Calculated properties

2H-LiNbS2 (space group P63/mmc) | r2SCAN+rVV10 | volume of the conventional unit cell: 125.4 Å³ | number of formula units Z: 2
Rb₃In₃BiSb₂ (space group P4/nmm) | r2SCAN+rVV10 | volume of the conventional unit cell: 685.8 Å³ | number of atoms in the cell: 18 | volume per atom: 38.10 Å³
HgZnSSe (space group P3m1) | DFT-r2SCAN | volume of the conventional unit cell: 97.41 Å³ | number of atoms in the cell: 4
RuGe (space group Pm-3m) | PET-OMAD-S (machine-learned potential) | volume of the conventional unit cell: 26.91 Å³ | number of atoms in the cell: 2
MoMnN (space group I-4m2) | DFT-PBE | volume of the conventional unit cell: 133.4 Å³ | number of formula units Z: 4 | volume per atom: 11.11 Å³
PdTe₂ (space group P-3m1) | SCAN | volume of the conventional unit cell: 71.70 Å³ | number of atoms in the cell: 3 | volume per atom: 23.90 Å³
ScIn₂GaN₄ (space group C2/m) | DFT-r2SCAN | volume of the conventional unit cell: 184.7 Å³ | number of formula units Z: 2
InAl₂N₃ (space group P3m1) | DFT-r2SCAN | volume of the conventional unit cell (Z = 1): 72.35 Å³